Simulation summary

[r2SCAN] tetragonal ordered PbZr0.5Ti0.5O3 [P4mm]: static relative permittivity ε_s entering the polaron model = 114.3, average LO phonon energy = 54 meV